compound, symmetry, theory, Gutzwiller mass enhancement m*/m, RMS local magnetic moment along one axis on the most magnetic site (Gutzwiller approximation) [μB]
Nb₄VN₆, P6₃22, r2SCAN+Gutzwiller, 1.12, 1.67